Calculated properties

r²SCAN with HSE06 band edges run on InP (110) with a Bi overlayer (remark: this method failed a lab check: a barrier's change between two contacts on one III–V crystal; this method failed a lab check: a barrier's change between two nitrides or other such compounds on Si or Ge) finished: n-type SBH = 0.47 eV, p-type SBH = 0.86 eV